Computed values

According to r2SCAN, a (11-22) slab of ω-Hf has a work function Φ of 3.8 eV. In experiments on Hf (hcp, P63/mmc), the work function is 3.9 eV (photoemission). At the r2SCAN level, intermetallic Ru<sub>2</sub>Ir<sub>3</sub> in No. 15 shows a Ru 4d orbital occupancy per atom of 7.2, a ruthenium 4d band centre (filled states only, Fermi level at zero) of -3.54 eV, an Ir 5d orbital occupancy per atom of 7.8 and an iridium 5d band centre (filled states only, Fermi level at zero) of -4.17 eV.